Simulation summary

1. BaPt2S3 (P4_12_12, #92), F_S center, Wyckoff 8b, (x, y, z) = (0.17, 0.26, 0.75): r²SCAN with HSE06 band edges (remark: further charges may be stable) ε(+1/−1) − E_v 0.92 eV, E_c − ε(+1/−1) 1.15 eV
2. LaMgCu2Ga2 (P-3m1): DFT (r2SCAN) N_5d(E_F) of La in states/(eV·La atom) 1.36, N_4f(E_F) of La in states/(eV·La atom) 0.080, N_3d(E_F) of Cu in states/(eV·Cu atom) 0.13, N_4s(E_F) of Ga in states/(eV·Ga atom) 0.029, N_4p(E_F) of Ga in states/(eV·Ga atom) 0.62
3. Fr2AgSbBr2Cl4 (I4/mmm, #139): r²SCAN+D4 hole conductivity effective mass (directional harmonic mean) 0.347 m0
4. TiGeO4 (I-4m2): DFT-PBEsol C33 249.8 GPa, C44 58.12 GPa, isotropic Poisson ratio (VRH) 0.339, polycrystalline longitudinal sound velocity 7.867 km s⁻¹, v_t (polycrystal) 3.886 km s⁻¹, Debye temperature from elastic wave velocities 583.3 K
5. Zr10IrSb5 (I422): DFT (r2SCAN) mean net atomic charge of Zr from Bader analysis 1.06 e, mean net atomic charge of Ir from Bader analysis -2.41 e, mean net atomic charge of Sb from Bader analysis -1.64 e
6. Ba4MgRh2Cu (P-6m2, #187): r²SCAN+rVV10 modulus of the copper nuclear quadrupole coupling e²Qq/h 28.1 MHz, highest ν_NQR(Cu) 14.1 MHz
7. Cs4Mg3H10 (Cmce, #64), Sr_Cs center, at (0, 0.05, 0.36), Wyckoff 8f, μ_i from equilibrium with the crystal's decomposition phases: r²SCAN with HSE06 band edges (remark: further charges may be stable) defect formation energy of the +1 charge state for E_F at the valence band edge -2.22 eV, defect formation energy of the -1 charge state for E_F at the valence band edge 5.94 eV
8. Sr6Sb3O2 (I4/mmm): r²SCAN+rVV10 ε_2^inter(0.5 eV) 19, ε_2^inter(0.75 eV) 5.7, ε_2^inter(1 eV) 1.7, ε_2^inter(1.25 eV) 0.48, ε_2^inter(1.5 eV) 0.33, ε_2^inter(2 eV) 0.47
9. CsCrPuS3 (Cmcm): r²SCAN+rVV10 DOS(E_F) (with SOC) 0.42 per eV per atom
10. RuP4 (C2/c), (10-2) surface: DFT (r2SCAN) surface ionisation energy 5.24 eV
11. ZnSnSb0.5P1.5 (I-42d), random alloy: r²SCAN+rVV10 atomic volume 24.3 A^3/atom
12. Sc3RuC4/N-terminated diamond(001) metal-semiconductor junction: r²SCAN with HSE06 band edges (remark: this method failed its lab check) E_c − E_F at the interface 3.35 eV, E_F − E_v at the interface 1.95 eV